| compound | symmetry | experiment | method | remark | result |
|---|---|---|---|---|---|
| orthorhombic NiFe2O4 (NFO) | Ima2 | NiFe2O4 (Fd-3m): ordered moment 4.73 μB (for Fe, octahedral site, neutron diffraction); NiFe2O4 (spinel, Fd-3m): saturation magnetisation 0.339 T (290 K) | HSE06 | - | maximum local magnetic moment 4.01 μ_B; saturation magnetization 0.00 T; energy of the lowest non-ferromagnetic order relative to the ferromagnetic state -180 meV per magnetic atom |
| cubic Mo1 O6 Sn2 Ta1 | Fm-3m | - | r2SCAN+U | - | maximum local magnetic moment 1.63 μ_B; saturation magnetization 0.00 T; energy of the lowest non-ferromagnetic order relative to the ferromagnetic state -57 meV per magnetic atom |
| trigonal Mn1 Nb3 Se8 | P-3m1 | - | r2SCAN+rVV10 | the magnetic order is undecided | maximum local magnetic moment 3.76 μ_B; saturation magnetization 0.00 T; magnitude of the spin polarization at the Fermi level 0.00 %; energy of the lowest non-ferromagnetic order relative to the ferromagnetic state -2.3 meV per magnetic atom |
| BaPrBi | I4/mmm | - | r²SCAN | 4f moments left out; the magnetic order is undecided | maximum local magnetic moment 0.39 μ_B; saturation magnetization 0.07 T; magnitude of the spin polarization at the Fermi level 44 %; energy of the lowest non-ferromagnetic order relative to the ferromagnetic state 1 meV per magnetic atom |